Calculated properties

B3Ho [Pmc21] by r²SCAN -> volume of the conventional unit cell (Z = 8) 346.6 Å³
InMgZr2 [Fmmm] by MACE-MPA-0 (machine-learned potential) -> volume of the conventional unit cell 353.3 Å³, number of formula units Z 4
Cs2AgBiCl6 double perovskite [Fm-3m] by mBEEF -> volume of the conventional unit cell (Z = 4) 1311 Å³
Be3NiRh3 [R-3] by r²SCAN -> volume of the conventional unit cell (hexagonal axes) 446.5 Å³, number of formula units Z 6
AuCu2La [Cmcm] by r²SCAN -> volume of the conventional unit cell 308.4 Å³, number of atoms in the cell 16
Pt8Pd3Au [C2/m] by GGA-PBEsol -> volume of the conventional unit cell (Z = 2) 361.0 Å³
LaNi2O6Y [P4/mmm] by PET-MAD-S 1.6 (machine-learned potential) -> volume of the conventional unit cell 105.9 Å³, number of atoms in the cell 10
GeIr4MgZn2 [P4/mmm] by r²SCAN -> volume of the conventional unit cell 110.6 Å³, number of atoms in the cell 8
As3SbTe6 [P21/m] by r2SCAN+rVV10 -> volume of the conventional unit cell 626.0 Å³, number of formula units Z 2
BiS2Tl [R-3m] by GGA-PBE -> volume of the conventional unit cell (hexagonal axes, 12 atoms) 334.4 Å³, volume per atom 27.86 Å³
Mn2Te4Zn [Fd-3m] by GGA-PBE -> volume of the conventional unit cell 1518 Å³, number of atoms in the cell 56
NRe2 [P-31m] by r²SCAN -> volume of the conventional unit cell (Z = 3) 106.4 Å³
HfSSe3V [P3m1] by PBE+D3(BJ) -> volume of the conventional unit cell 126.3 Å³, number of atoms in the cell 6
Co2FePd [Pmm2] by EAM (force field) -> volume of the conventional unit cell (4 atoms) 48.91 Å³, volume per atom 12.23 Å³
CaIn2Ir2 [Fmmm] by r²SCAN -> volume of the conventional unit cell (20 atoms) 434.7 Å³
Ca2Pb4S2Se3Te [Pmm2] by GGA-PBEsol -> volume of the conventional unit cell (12 atoms) 331.1 Å³
Ag3Bi2O6Sb [P-3m1] by r²SCAN -> volume of the conventional unit cell (12 atoms) 181.6 Å³
Ag3AlGa2O6 [C2/m] by HSE -> volume of the conventional unit cell (Z = 2) 263.2 Å³, volume per atom 10.97 Å³
GeIrS3 [P21/m] by r2SCAN+rVV10 -> volume of the conventional unit cell (10 atoms) 187.2 Å³
CdSnO2 [Cm] by SevenNet-l3i5+D3(BJ) (machine-learned potential) -> volume of the conventional unit cell 452.3 Å³, number of formula units Z 6
Ag4P2Sr [R-3m] by AM05 -> volume of the conventional unit cell (hexagonal axes, 21 atoms) 400.5 Å³
GeO4Si [I-4] by SevenNet-l3i5 (machine-learned potential) -> volume of the conventional unit cell 192.6 Å³, number of formula units Z 2
Fe2NiO4 [C2] by r2SCAN+U -> volume of the conventional unit cell 732.9 Å³, number of formula units Z 10
CaCl4Fr2 [I4/mmm] by r²SCAN -> volume of the conventional unit cell 516.7 Å³, number of atoms in the cell 14
Ge2In2Te5 [P-3m1] by LDA -> volume of the conventional unit cell 252.2 Å³, number of formula units Z 1
Al2LiSc2 [P4/mbm] by HSE12s -> volume of the conventional unit cell (Z = 2) 202.8 Å³
F6MnSn [P-1] by HSE (remark: not the ground state) -> volume of the conventional unit cell (8 atoms) 129.2 Å³
BScSi [I41md] by GGA-PBEsol -> volume of the conventional unit cell 151.0 Å³, number of atoms in the cell 12
CdGa [P-6m2] by MACE-MPA-0 (machine-learned potential) -> volume of the conventional unit cell 42.96 Å³, number of formula units Z 1, volume per atom 21.48 Å³
N2WY [Pnma] by r²SCAN -> volume of the conventional unit cell (Z = 4) 191.5 Å³, volume per atom 11.97 Å³
Sb3Sn3Zr10 [P-62m] by r²SCAN -> volume of the conventional unit cell 362.2 Å³, number of formula units Z 1
YAl5N6 [R32] by PET-OMAD-S+D3(BJ) (machine-learned potential) -> volume of the conventional unit cell (hexagonal axes) 386.9 Å³, number of formula units Z 3